Calculated properties

## NbCrNi6 in Pmm2
DFT (r2SCAN) results
unit cell volume (Z = 1): 92.16 Å³

## AgScSeS in P3m1
DFT (r2SCAN) results
unit cell volume (4 atoms): 89.68 Å³

## MoPd₈ in #139
GFN1-xTB (tight binding) results
volume of the unit cell (18 atoms): 288.5 Å³
volume per atom: 16.03 Å³

## TlO4Br in Pnma
DFT (PBEsol) results
volume of the unit cell: 421.7 Å³
number of atoms in the cell: 24

## Ba₃Fe₂PtO₉ in #12
DFT (r2SCAN) results
unit cell volume: 760.8 Å³
number of formula units Z: 4
volume per atom: 12.68 Å³

## C₅H₈S₃ in #15
HSE06+D3 results
cell volume (64 atoms): 777.6 Å³
volume per atom: 12.15 Å³

## K2MnO2 in C2221
DFT (r2SCAN) results
volume of the conventional unit cell (Z = 4): 351.2 Å³

## LiAgCl₂ in #186
r²SCAN+rVV10 results
volume of the unit cell: 150.0 Å³
number of atoms in the cell: 8

## body-centered cubic elemental tantalum
spline MEAM (force field) results
volume of the unit cell: 36.71 Å³
number of atoms in the cell: 2
volume per atom: 18.35 Å³

## TlGaTe2 in I4/mcm
WC results
unit-cell volume (16 atoms): 469.1 Å³
volume per atom: 29.32 Å³

## Pb₃STeSe in #63
optB86b-vdW results
cell volume V: 721.0 Å³
number of atoms in the cell: 24

## Ti₅Sn in #65
MACE-MPA-0 (machine-learned potential) results
volume of the unit cell: 213.6 Å³
number of formula units Z: 2

## Ti2CuAl5 in Pbam
DFT (r2SCAN) results
volume of the unit cell: 238.2 Å³
number of formula units Z: 2

## Bi₂Sb₄STe₈ in #8
HSE06+D3 results
cell volume: 963.7 Å³
number of formula units Z: 2

## CaFeSb2O6 in R3
PET-OMat-S (machine-learned potential) results
cell volume (hexagonal axes): 419.1 Å³
number of formula units Z: 3

## LaTiSbO6 in P312
hybrid DFT (HSE06) results
cell volume: 121.9 Å³
number of atoms in the cell: 9